Simulation summary

| formula | space group | theory | result |
|---|---|---|---|
| IrAg2Cl6 | R-3 | HSE06 | computed direct band gap 0.27 eV |
| PbFeCaSrO6 | F-43m | LDA (VWN) | density of states within about 0.2 eV of the Fermi energy 0.456 states/eV per atom; spin polarization near E_F -78.19 %; largest single-site spin moment (m_max) 2.671 Bohr magnetons |